Simulation summary

r2SCAN+rVV10 run on SnNbO₃ (R3m) finished: total magnetic moment = 0.00 μB/formula unit
optB88-vdW run on Zr₄FeIr₃ (I4/mmm) (remark: another spin order may be lower) finished: total magnetic moment = 1.59 μB/formula unit
r2SCAN+rVV10 run on HfTaC₂ (R-3m) finished: total magnetic moment = 0.00 μB/formula unit
DFT-r2SCAN run on Mn₅F₁₂ (C2/m) finished: total magnetic moment = 0.00 μB/formula unit
DFT-r2SCAN run on Mg3WO6 (R3) finished: total magnetic moment = 0.00 μB/formula unit
DFT-r2SCAN run on RbGd(NH₂)₄ (C2/c) finished: total magnetic moment = 0.00 μB/formula unit
r2SCAN+U run on BaSrFe₂O₆ (P4/mmm) finished: total magnetic moment = 8.0 μB/formula unit
DFT-r2SCAN run on Co6InSb (P4/mmm) (remark: another spin order may be lower) finished: total magnetic moment = 10.04 μB/formula unit
DFT-r2SCAN run on Sc₃Ni₃Ga₃H₂ (P-62m) finished: total magnetic moment = 0.00 μB/formula unit
DFT-PBE run on Ba₂FeNbO₆ (barium ferroniobate) (P4/mmm) (remark: other calculations of this phase find no net moment) finished: total magnetic moment = 3.98 μB/formula unit
OFR2 run on Mn2Co2Ni2Au2N (Fmmm) (remark: another spin order may be lower) finished: total magnetic moment = 10.12 μB/formula unit
DFT-r2SCAN run on Mg₂RuO₄ (Fd-3m) finished: total magnetic moment = 0.00 μB/formula unit